Computed values

Ba4 Mo3 O10 [I4/mmm] / r2SCAN+U / lowest optical vibration: 55 cm⁻¹
α-MnMoO4 [C2/m] / r2SCAN+U / lowest optical vibration: 20 cm⁻¹